trigonal Cs3F9K2Y (space group P-3m1, no. 164) by r2SCAN -> energy above hull 64 meV/atom, cohesive energy 4.19 eV/atom, states at Fermi level 0.50 per eV per atom, unenhanced Sommerfeld coefficient 17.7 mJ/(mol K²), density 3.71 g/cm³